silver nickel bismuth oxide AgNi2BiO4 [C2/m, monoclinic]
functional: r2SCAN meta-GGA
remark: another spin order may be lower
net magnetic moment: 1.00 μB/formula unit

mercury cadmium niobium oxide HgCdNb2O7 [Ima2, orthorhombic]
functional: r2SCAN meta-GGA
total spin moment: 0.00 μB/formula unit

barium lead telluride BaPb3Te4 [Cmmm, orthorhombic]
functional: r2SCAN+rVV10
net magnetic moment: 0.00 μB/formula unit

Zr2TiGa2 [P4/mbm]
functional: r2SCAN+SOC
remark: other calculations of this phase find no net moment
total spin moment: 2.20 μB per formula unit

manganese iron oxide MnFeO2 [I-42d, tetragonal]
functional: r2SCAN+U
net moment per formula unit: 1.0 μB

intermetallic VCo2Zn [Fm-3m, cubic]
functional: GGA-PBE
total magnetic moment: 0.00 μB/formula unit

cadmium bismuth arsenide CdBiAs [C2/m, monoclinic]
functional: r2SCAN+rVV10
total magnetic moment per formula unit: 0.00 μB

KVSbI6 [P312, trigonal]
functional: r2SCAN+U+rVV10
net magnetic moment: 0.00 μB/formula unit